Computed values

r2SCAN run on MnCrNbO₆ [P4₂nm, No. 102] finished: atomic volume = 10.3 Å³/atom
r2SCAN run on half-Heusler YPdSb finished: single-axis rms displacement u_rms (Y, 0 K) = 0.038 angstrom, single-axis rms displacement u_rms (Pd, 0 K) = 0.039 angstrom, single-axis rms displacement u_rms (Sb, 0 K) = 0.035 angstrom
r²SCAN+U+rVV10 run on Fe₂PdBr₈ [C2/m, No. 12] finished: formation energy from the elements = -0.53 eV atom⁻¹
r2SCAN run on Sr₂PtCuP₂ [P6̄m2, No. 187] finished: Fermi-level density of states = 0.25 per eV per atom